Simulation summary

r²SCAN+rVV10 run on orthorhombic germanium monoselenide [Cmcm] finished: cell volume V (8 atoms) = 209.7 Å³
SevenNet-0 (machine-learned potential) run on RhCu2Ga [P4/mmm] finished: cell volume V (Z = 1) = 51.98 Å³
vdW-DF-cx run on tetragonal Zn2AuYGe [I4mm] finished: cell volume V (Z = 2) = 184.1 Å³
DFT-PBEsol run on rhombohedral MnCo [R-3m] finished: cell volume V (hexagonal axes, Z = 6) = 121.1 Å³
PET-OMAD-S+D3(BJ) (machine-learned potential) run on orthorhombic HfTiSr2O6 [Amm2] finished: cell volume V = 253.3 Å³, number of formula units Z = 2
DFT-r2SCAN run on CsCl-type InRh [Pm-3m] finished: cell volume V (2 atoms) = 32.90 Å³
SevenNet-l3i5+D3(BJ) (machine-learned potential) run on monoclinic C2H6Cl2SSe [P21] (remark: doubtful: it relaxed to a cell whose proportions differ from the given one's by over 8%) finished: cell volume V = 327.7 Å³, number of formula units Z = 2
DFT-r2SCAN run on cubic Cd3SbBr3 [Pm-3m] finished: cell volume V = 199.5 Å³, number of formula units Z = 1
r²SCAN+rVV10 run on monoclinic Ir5La7 [C2/m] finished: cell volume V = 659.5 Å³, number of atoms in the cell = 24, volume per atom = 27.48 Å³
DFT-r2SCAN run on orthorhombic CoMn2 [Imma] finished: cell volume V (Z = 8) = 300.5 Å³
DFT-PBEsol run on Ag5In3Sb4 [Pmm2] finished: cell volume V (Z = 1) = 272.7 Å³
DFT-r2SCAN run on orthorhombic ZnGeN2 [Pna21] finished: cell volume V = 182.4 Å³, number of atoms in the cell = 16
DFT-r2SCAN run on Ti4CSb2P [P-3m1] finished: cell volume V = 131.1 Å³, number of atoms in the cell = 8, volume per atom = 16.39 Å³
BEEF-vdW run on rhombohedral BiSc2LiO6 [R3] finished: cell volume V (hexagonal axes) = 373.3 Å³, number of formula units Z = 3
DFT-r2SCAN run on B2 AlSc finished: cell volume V (Z = 1) = 38.24 Å³
MACE-MPA-0 (machine-learned potential) run on full-Heusler SnCo2Ti finished: cell volume V = 222.1 Å³, number of atoms in the cell = 16
PET-OMAD-S (machine-learned potential) run on cubic elemental silver [Fm-3m] finished: cell volume V = 66.41 Å³, number of atoms in the cell = 4, volume per atom = 16.60 Å³
r²SCAN+rVV10 run on orthorhombic lead(II) telluride [Cmcm] finished: cell volume V = 271.7 Å³, number of formula units Z = 4
DFT-PBEsol run on SrYCuSTe2 [Cmcm] finished: cell volume V (Z = 4) = 607.9 Å³
CHGNet 0.3.0 (machine-learned potential) run on NbGe [F-43m] finished: cell volume V = 203.7 Å³, number of atoms in the cell = 8, volume per atom = 25.46 Å³
DFT-r2SCAN run on ZrTi5Fe4Cu2 [I4/mmm] finished: cell volume V = 330.0 Å³, number of formula units Z = 2, volume per atom = 13.75 Å³
r²SCAN+U run on tetragonal SnPuKCl6 [P42nm] finished: cell volume V (Z = 2) = 597.6 Å³
r²SCAN+rVV10 run on monoclinic BiAc3Se3 [C2] finished: cell volume V = 879.8 Å³, number of formula units Z = 4
DFT-HSE06 run on tetragonal CuLi4Si [P4/mmm] finished: cell volume V (6 atoms) = 114.9 Å³, volume per atom = 19.15 Å³
r²SCAN+rVV10 run on rhombohedral PbTl3Cs3Cl8 [R-3m] finished: cell volume V (hexagonal axes) = 1721 Å³, number of formula units Z = 3
PET-MAD-S 1.6 (machine-learned potential) run on NaInSnF6 [P312] finished: cell volume V (Z = 1) = 165.1 Å³
Stillinger-Weber (force field) run on monoclinic HgCd2S2Te [Cm] finished: cell volume V = 331.4 Å³, number of formula units Z = 2, volume per atom = 27.62 Å³
r²SCAN+rVV10 run on rhombohedral barium hexafluoroplatinate(IV) [R-3] finished: cell volume V (hexagonal axes, 24 atoms) = 331.0 Å³
SevenNet-l3i5 (machine-learned potential) run on WNb2Rh3 [P4/mmm] finished: cell volume V = 94.73 Å³, number of formula units Z = 1
r²SCAN+U run on monoclinic ferrous metasilicate [P21/c] finished: cell volume V = 441.2 Å³, number of formula units Z = 8
r²SCAN+D3(BJ)-ATM run on Cs3TlCl4 [I4/mmm] finished: cell volume V = 636.4 Å³, number of formula units Z = 2
DFT-r2SCAN run on monoclinic Mg5Rb2B4N8 [C2/c] finished: cell volume V (76 atoms) = 1210 Å³, volume per atom = 15.92 Å³